{"compound": "MoO3", "space_group": "R3c, no. 161", "system": "T/K = 600", "method": "r2SCAN", "phonon frequency below which 50% of the heat is carried for a grain size of 100 nm [cm⁻¹]": 98, "phonon frequency below which 90% of the heat is carried for a grain size of 100 nm [cm⁻¹]": 402}
{"compound": "C6H18Cl2O6P2Pd", "space_group": "Cc, no. 9", "method": "r2SCAN+rVV10 shifted to the HSE06 gap", "index of refraction at 589 nm along a principal axis tilted 40° from a": 1.64, "refractive index at 49° from [001] at a wavelength of 589 nm": 1.75, "refractive index at 589 nm for light polarized along b": 1.76}
{"compound": "YbHgSn", "space_group": "P63mc, no. 186", "system": "(0001) plane strained biaxially by -2%", "method": "PBEsol", "lowest zone-centre optic mode frequency (negative when imaginary) [cm⁻¹]": 58.16}
{"compound": "HfSiO4", "space_group": "Pnc2", "system": "on the lattice of SiGeO4", "method": "HSE06", "calculated direct band gap [eV]": 6.893}